At the r2SCAN meta-GGA level, Ni<sub>6</sub>La<sub>2</sub>Ca [P6/mmm] shows a net magnetization of 0.00 μB per atom.
At the r²SCAN+rVV10 level, copper(II) carbodiimide (CuCN<sub>2</sub>) [Cmcm] shows a net magnetization of 0.00 μB per atom.
At the r2SCAN meta-GGA level, Ba11PbBi8Te4O36 [P1] shows a net magnetization of 0.00 μB per atom.
According to r²SCAN+U, CuLuO<sub>3</sub> [P2<sub>1</sub>/c] has a net magnetization of 0.00 μB per atom.
At the r2SCAN meta-GGA level, Cu<sub>6</sub>MnGe<sub>2</sub> [C2/m] shows a net magnetization of 0.00 μB per atom.
At the r2SCAN meta-GGA level, Ti6AuGa5 [Immm] (remark: the magnetic order is undecided) shows a net magnetization of 0.00 μB per atom.
According to r2SCAN meta-GGA, ErRh2Si2 [I4/mmm] (remark: 4f moments left out) has a net magnetization of 0.00 μB per atom.
According to GGA-PBEsol, V<sub>3</sub>O [C2/m] has a net magnetization of 0.00 μB per atom.
At the r2SCAN meta-GGA level, NpAc<sub>5</sub>N<sub>6</sub> [C2/m] shows a net magnetization of 0.25 μB per atom.
At the r2SCAN meta-GGA level, AuFeY<sub>2</sub> [P4/mmm] shows a net magnetization of 0.00 μB per atom.
According to r2SCAN meta-GGA, PdAgF<sub>6</sub> [P-1] has a net magnetization of 0.12 μB per atom.
At the GGA-PBEsol level, Cd<sub>2</sub>TlFe<sub>3</sub> [P4/mmm] shows a net magnetization of 1.30 μB per atom.